Simulation summary

## KO₄I (space group #216)
PBE+D3 results
cell volume: 558.9 Å³
number of atoms in the cell: 24

## CdZn3O4 (space group P-43m)
HSE results
volume of the conventional unit cell (8 atoms): 103.4 Å³

## Zr2ZnN (space group R-3m)
LDA results
conventional cell volume (hexagonal axes, 12 atoms): 184.3 Å³

## Gd₂Ir₃Pb₅ (space group #36)
PBE+U results
unit cell volume (Z = 4): 949.2 Å³